Q: What does r2SCAN give for Ta2VMoGa2 [P-4m2, tetragonal]?
A: The min. optical phonon freq. at Γ (imag. as negative) is 62.68 cm⁻¹.

Q: What does HSE06 give for MgPtCuPb [F-43m]?
A: The min. optical phonon freq. at Γ (imag. as negative) is 64.96 cm⁻¹.

Q: What does SevenNet-0 (machine-learned potential) give for LiSrCuF6 [P312, trigonal] (+2.25% uniaxial strain along [1-100], other dimensions held)?
A: The min. optical phonon freq. at Γ (imag. as negative) is 85.36 cm⁻¹.

Q: What does HSE03 give for Ta2CO [P3m1, trigonal]?
A: The min. optical phonon freq. at Γ (imag. as negative) is 108.5 cm⁻¹.

Task: estimate the HISS result for Fe2CoGe [P4/mmm, tetragonal].
Answer: min. optical phonon freq. at Γ (imag. as negative) 179.4 cm⁻¹

Q: What does SevenNet-0 (machine-learned potential) give for Pb3ZrTi2O9 [P4/mmm, tetragonal]?
A: The min. optical phonon freq. at Γ (imag. as negative) is -225.8 cm⁻¹.

Q: What does BEEF-vdW give for Pb2SnSSe2 [P-3m1, trigonal] (+2% biaxial strain in the (10-10) plane, other dimensions held)?
A: The min. optical phonon freq. at Γ (imag. as negative) is -59.16 cm⁻¹.

Task: estimate the PBEsol result for Na2InGaTe4 [I-42m, tetragonal].
Answer: min. optical phonon freq. at Γ (imag. as negative) 33.16 cm⁻¹

Task: estimate the PET-OMat-S (machine-learned potential) result for CaSrGe [F-43m, cubic].
Answer: min. optical phonon freq. at Γ (imag. as negative) 131.6 cm⁻¹, average lattice thermal conductivity at room temperature 2.561 W/m·K and lattice thermal conductivity (κ_xx + κ_yy + κ_zz)/3 at room temperature with one isotope per element 2.585 W/m·K

Task: estimate the SevenNet-0 (machine-learned potential) result for BaCdCu2P2 [P-3m1, trigonal].
Answer: min. optical phonon freq. at Γ (imag. as negative) 62.86 cm⁻¹

Task: estimate the HSE06 result for Sn3NiN [Cmcm, orthorhombic].
Answer: min. optical phonon freq. at Γ (imag. as negative) -199.6 cm⁻¹

Q: What does SevenNet-l3i5 (machine-learned potential) give for Au2PdCuIn2 [P-4m2]?
A: The min. optical phonon freq. at Γ (imag. as negative) is 50.28 cm⁻¹.

Task: estimate the r2SCAN result for 8H-ZnS.
Answer: min. optical phonon freq. at Γ (imag. as negative) 34.00 cm⁻¹

Q: What does PET-OMat-S (machine-learned potential) give for Zr8Co4SnSb3 [Cm]?
A: The min. optical phonon freq. at Γ (imag. as negative) is 74.33 cm⁻¹.

Q: What does r2SCAN give for Sc3Ni2Zn [P4/mmm, tetragonal]?
A: The min. optical phonon freq. at Γ (imag. as negative) is 93.68 cm⁻¹.

Q: What does HSE06 give for Nb6RuAu [Pm-3, cubic]?
A: The min. optical phonon freq. at Γ (imag. as negative) is 102.3 cm⁻¹.

Q: What does PBEsol give for ScNi2Al2 [P4/nmm, tetragonal]?
A: The min. optical phonon freq. at Γ (imag. as negative) is 77.26 cm⁻¹.

Q: What does HSE06 give for chalcopyrite LiGaSe2?
A: The min. optical phonon freq. at Γ (imag. as negative) is 76.56 cm⁻¹.

Q: What does HSE06+D3 give for InSbS4 [P2/m, monoclinic]?
A: The min. optical phonon freq. at Γ (imag. as negative) is 73.10 cm⁻¹.

Task: estimate the r²SCAN+D3(BJ) result for 1T-SiTe2 [P-3m1] (-2% uniaxial strain along [11-20]).
Answer: min. optical phonon freq. at Γ (imag. as negative) 82.82 cm⁻¹

Task: estimate the GFN1-xTB (tight binding) result for SnC2Si13 [P-42m, tetragonal].
Answer: min. optical phonon freq. at Γ (imag. as negative) 53.32 cm⁻¹

Task: estimate the PBEsol result for BeZn4S4Se [R3m, rhombohedral].
Answer: min. optical phonon freq. at Γ (imag. as negative) 44.89 cm⁻¹, relative permittivity ε_r (electronic contribution, averaged over directions) 6.143, direction-averaged n(0) 2.478 and birefringence Δn (n_e − n_o) 0.024

Task: estimate the HSEsol result for VNb4 [C2/m] (remark: doubtful: it relaxed to a cell whose proportions differ from the given one's by over 8%).
Answer: min. optical phonon freq. at Γ (imag. as negative) 44.78 cm⁻¹

Q: What does PBEsol give for VMo3 [P4/mmm, tetragonal]?
A: The min. optical phonon freq. at Γ (imag. as negative) is 181.6 cm⁻¹, the ab-plane electron-phonon resistivity at room temperature is 4.451 micro-ohm cm, the c-axis ρ_e-ph at room temperature is 4.780 micro-ohm cm, the electron-phonon coupling parameter is 0.250 and the electron mean free path at room temperature is 18.27 nm.